Task: estimate the r2SCAN+rVV10 result for non-crystalline SiBON (33.4 at.% Si, 8.3 at.% B, 16.3 at.% O and 42 at.% N) (remark: a learned potential made the glass).
Answer: mass per unit volume 2.783 g/cc, modulus of elasticity 192.481 GPa, average cation coordination 3.807, mean nearest-neighbour bond distance 1.671 Å and ΔE_f -1.474 eV atom⁻¹

Task: estimate the r2SCAN+rVV10 shifted to the HSE06 gap result for CsK2Ag3P2 (R-3m).
Answer: calculated excess of the optical onset over the energy gap 0.03 eV, direct optical absorption onset E_onset at 10 μm⁻¹ 2.29 eV, α_dir(589 nm) 5.8 per μm and theoretical maximum power conversion efficiency of a 0.5 μm thick solar cell from direct absorption 28.6 %

Task: estimate the r²SCAN result for a (110)-oriented IrCoGe2 surface (Fm-3m) (6.3 Å thick).
Answer: D(E) averaged from about 0.2 eV below to about 0.2 eV above E_F 0.548 states/eV per atom, near-E_F spin polarization -4.86 % and largest on-site spin moment 1.544 μB

Task: estimate the r2SCAN+U result for NiPtO3 (R-3) (T/K = 600).
Answer: median mean free path (MFP) of heat-conducting phonons 50 nm, median heat-carrier speed 2.9 km s⁻¹ and median τ of heat-carrying phonons 15 ps

Q: What does PBEsol give for Al8NP7 (P-4m2)?
A: The atomic volume is 18.8 Å³/atom.

Task: estimate the r²SCAN result for the 119Sn Mössbauer spectrum of MgIrSn (Pnma).
Answer: isomer shift (IS) at the Sn site relative to CaSnO3 or SnO2 1.55 mm/s, electric quadrupole splitting at the tin nucleus -1.99 mm/s, principal EFG component V_zz at the Sn site 22.7 ×10²¹ V/m² and asymmetry parameter η of the Sn EFG tensor 0.60

Task: estimate the PBE0 result for a nearest-neighbor Sn(Hf)–S(O) pair in monoclinic HfO2 (remark: S_O–Sn_Hf(+8) has rearranged away from the named sites; the host may rearrange around S_O–Sn_Hf(+8); S_O–Sn_Hf(+8) may not be converged; the host may rearrange around S_O–Sn_Hf(+6); S_O–Sn_Hf(+6) may not be converged; a level of S_O–Sn_Hf may be missing).
Answer: (8+/6+) transition level above the valence band 0.65 eV

Q: What does r²SCAN give for ordered CaAuAs0.5P0.5 (P-6m2)?
A: The atomic volume is 21.6 Å³/atom.

Task: estimate the PET-OMat-S (machine-learned potential) result for SnSe2 (I-42d) (ε_[110] = -4.5%, uniaxial).
Answer: lowest ω_opt(Γ) (< 0 if imaginary) 36.06 1/cm

Task: estimate the r²SCAN result for Ba2AgPtO6 (I4/m).
Answer: ratio of bulk to shear moduli (K/G) 3.27, longitudinal sound velocity 4.28 km s⁻¹, shear-wave speed c_s 2.00 km s⁻¹, mean sound velocity v_m 2.25 km s⁻¹, T_Debye 274 K and κ_min 0.77 W m-1 K-1

Task: estimate the PBEsol+DMFT at 600 K with U = 2.9 eV, J = 0.48 eV and a fixed double counting result for Ta3S2 (I4/mmm) (u: 2.9, j: 0.48, double counting: fixed, bands: pbesol, kelvin: 600).
Answer: magnetic-ion PDOS normalized to the total DOS at the poorer DMFT gap edge (0 when the gap is absent or determined by a wide band) 0.00 %

Q: What does r2SCAN+rVV10 give for a (0001)-oriented AlSiTe3 surface (P-31m)?
A: The surface energy per unit area is 0.14 J/m^2.

Q: What does HSE06 give for C(As) in ordered BeSnAs1.5P0.5 (C2) (on the 4c site with fractional coordinates (0.25, 0.74, 0.7))?
A: The acceptor ionization energy (0/−) is 0.03 eV and the (0/−) acceptor level below the conduction band is 1.33 eV.

Task: estimate the r²SCAN result for BeHg3Se2Te2 (Cmm2).
Answer: atomic volume 28.9 Å³/atom

Task: estimate the r2SCAN shifted to the HSE06 gap result for KNiIO6 (P312).
Answer: refractive index for 589 nm light polarised normal to the c axis 2.30 and refractive index along the c axis at 589 nm 1.93

Task: estimate the r²SCAN result for NbMoO2 (Pm).
Answer: atomic volume 12.7 Å³/atom

Task: estimate the BEEF-vdW result for YScCTe (P-3m1).
Answer: D(E) averaged from about 0.2 eV below to about 0.2 eV above E_F 0.229 states/eV per atom

Q: What does r2SCAN+rVV10 shifted to the HSE06 gap give for ordered Ba0.8Ca0.2Se (R-3m)?
A: The refractive index for 589 nm light polarised normal to the c axis is 2.33 and the refractive index along the c axis at 589 nm is 2.34.

Task: estimate the r²SCAN result for TaNbSi (Fmmm).
Answer: modulus of rigidity (G) 116 GPa, modulus of elasticity 296 GPa, Poisson's ratio (μ) 0.27, crystal density 10.3 g/cc, bulk modulus B 215 GPa and universal anisotropy index A^U 0.20

Q: What does r2SCAN+rVV10 with HSE06 band edges give for rhombohedral B (11-20) on top of trigonal SiO2 (01-11)?
A: The valence band offset E_v(B) − E_v(SiO2) is 5.04 eV and the conduction band offset E_c(B) − E_c(SiO2) is -0.767 eV.

Task: estimate the r²SCAN result for Ba2ScZrO6 (Fm-3m).
Answer: elastic stiffness constant C11 270 GPa, elastic stiffness constant C12 78.1 GPa and elastic stiffness constant C44 69.2 GPa

Task: estimate the r2SCAN+SOC result for InCrF3 (C2/m).
Answer: magnetocrystalline anisotropy constant 0.71 MJ/m³ and magnetocrystalline anisotropy energy 0.34 meV per magnetic atom

Q: What does r²SCAN give for a (010)-oriented GeB3 surface (Imma) (outermost layer a half layer of Ge, subsurface Ge)?
A: The calculated band gap at the surface is 0.00 eV.

Task: estimate the r²SCAN result for Pb2CdS2Se (C2/m).
Answer: direction-averaged hole mass m_h (harmonic mean) 0.252 m0 and energy relative to the ordered Imm2 structure -1.880 meV atom⁻¹

Task: estimate the r²SCAN result for TiTaPt6 (P4/mmm).
Answer: calculated bandgap energy 0.00 eV

Q: What does SevenNet-0 (machine-learned potential) give for Mg2Sc3GaO8 (R-3m)?
A: The atomic volume is 11.9 Å³/atom.

Q: What does r²SCAN give for Sr2PtGe (P21/m)?
A: The Pt 5d orbital occupancy per atom is 9.4, the centroid of the occupied Pt 5d PDOS (E_F = 0) is -3.14 eV, the Ge 4s orbital occupancy per atom is 1.6, the centroid of the occupied Ge 4s PDOS (E_F = 0) is -8.48 eV, the Ge 4p orbital occupancy per atom is 3.8 and the centroid of the occupied Ge 4p PDOS (E_F = 0) is -2.15 eV.

Task: estimate the LDA result for AgSn (P63/mmc).
Answer: D(E) averaged from about 0.2 eV below to about 0.2 eV above E_F 0.348 states/eV per atom, avg. Fermi velocity v_F 11.75 10⁵ m/s and total energy with respect to the CsCl structure type -115.5 meV atom⁻¹

Q: What does r²SCAN give for Y8RuAl3 (P6_3mc)?
A: The Y-4d N(E_F) per eV per Y atom is 0.85, the Ru-4d N(E_F) per eV per Ru atom is 0.37 and the Al-3p N(E_F) per eV per Al atom is 0.34.

Task: estimate the LDA result for Cs3OI (Pm-3m).
Answer: atomic volume 36.0 Å³/atom

Q: What does PET-OMat-S (machine-learned potential) give for La4CuO7 (C2/m) (at 5 GPa)?
A: The atomic volume is 14.7 Å³/atom.

Q: What does r²SCAN give for MgIn2TiO6 (R3)?
A: The square root of the per-axis mean-square displacement (MSD) of Mg at 298 K is 0.073 Å, the square root of the per-axis mean-square displacement (MSD) of In at 298 K is 0.066 Å, the square root of the per-axis mean-square displacement (MSD) of Ti at 298 K is 0.065 Å and the square root of the per-axis mean-square displacement (MSD) of O at 298 K is 0.074 Å.